Within PBEsol+DMFT, a Ti6CrGa5(001) slab (Immm) (12.0 Å thin film) is found to have an electronic specific heat coefficient of 37.60 mJ/(mol K²). Within DFT (r2SCAN), Ba2AuSi (Cmcm) is found to have a convex hull distance ΔE_hull of 64 meV per atom, an E_coh per atom of 3.64 eV atom⁻¹, a DOS at the Fermi level of 0.60 per eV per atom, a band value of the electronic specific heat coefficient of 5.64 mJ/(mol K²), a crystallographic density D_x of 5.93 g/cm3 and a formation enthalpy with spin-orbit coupling of -0.589 eV atom⁻¹.